First-principles data

| formula | space group | theory | ρλ product along the least favorable axis [×10⁻¹⁶ Ω m²] |
|---|---|---|---|
| Zn5Au2Ru | I4/mmm | r2SCAN meta-GGA | 30.2 |
| SnInPt2 | Pmmn | r2SCAN meta-GGA | 16.7 |
| La2IrZn2 | C2/m | r2SCAN meta-GGA | 25.7 |
| Co3W2P | P6_3/mmc | r2SCAN meta-GGA | 14.2 |
| AgCaGe2 | Pnma | r2SCAN meta-GGA | 61.1 |
| Mg2IrGa3 | R-3m | r2SCAN meta-GGA | 14.3 |
| Yb2Ni12P7 | P-6 | r2SCAN meta-GGA | 28.1 |
| AgLuSi | P-62m | r2SCAN meta-GGA | 105 |